DFT results

ordered Hf₀.₅Ti₀.₅Nb (F-43m) was studied in r2SCAN meta-GGA, where its Hf 5d projected DOS at the Fermi level (states/eV per Hf atom) equals 0.90, its Ti 3d projected DOS at the Fermi level (states/eV per Ti atom) equals 1.05 and its Nb 4d projected DOS at the Fermi level (states/eV per Nb atom) equals 1.03. Sc₈Hf (I4/mmm) was studied in r2SCAN meta-GGA, where its average volume per atom equals 24.7 A^3/atom. cubic Xe (110)/rhombohedral KDyS₂ (10-14) was studied in r2SCAN+rVV10 with HSE06 band edges (remark: 4f levels left out), where its band offset VBM(Xe) − VBM(KDyS₂) equals -2.81 eV and its band offset CBM(Xe) − CBM(KDyS₂) equals 0.999 eV. Within r2SCAN+U, Fr₂CrH₄F₁₀ (P2₁/c) is found to have an energy above the ground-state hull of 0.0 meV per atom, a density of 4.41 g/cm^3 and a heat of formation with spin-orbit effects included of -2.367 eV/atom. R-3m B13C2(0001) on Pnma GdScO3(110) was studied in r2SCAN+rVV10 with HSE06 band edges (remark: this method failed a lab check: a barrier's change between two metals on one substrate; 4f levels left out), where its n-type SBH equals 3.00 eV and its p-type SBH equals 3.29 eV. Within r2SCAN meta-GGA, PdCuGe (P-62m) is found to have an average volume per atom of 13.9 A^3/atom. ZnAl₂GeSb₄ (I-42m) was studied in r2SCAN meta-GGA, where its total magnetic moment per atom equals 0.00 μB per atom. Within HSE06 hybrid DFT, RbScSSe (R3m) is found to have an average volume per atom of 25.9 A^3/atom.